DFT results

We ran r²SCAN on La2Rh4BiSb3 (P-4m2) and found that its E$_{hull}$ is 16 meV per atom, its atomization energy per atom is 4.81 eV atom⁻¹, its DOS at the Fermi level is 0.55 per eV per atom, its bare Sommerfeld coefficient is 12.9 mJ/(mol K²), its mass per unit volume is 9.43 g/cm^3 and its formation enthalpy with spin-orbit coupling is -0.837 eV atom⁻¹. We ran PBEsol+DMFT on Al$_4$CoSc$_2$Ge$_2$ (I4/mmm) (-3.6% (100) biaxial strain) and found that its γ is 6.831 mJ/(mol K²).